{"formula": "ordered Hf0.5Zr0.5N", "sg": "No. 166", "xc": "DFT (r2SCAN)", "calculated density [g/cm3]": 10.45, "energy above the convex hull of competing phases [meV/atom]": 49, "atomization energy per atom [eV/atom]": 7.35, "density of states at the Fermi energy [per eV per atom]": 0.31}
{"formula": "AlCaGaNi2", "sg": "No. 22", "xc": "hybrid DFT (HSE06)", "remark": "doubtful: it includes the strain energy of another functional's geometry", "mixing energy relative to CaNi2Ga2 and CaNi2Al2 in the I4/mmm structure [meV/atom]": 0.625}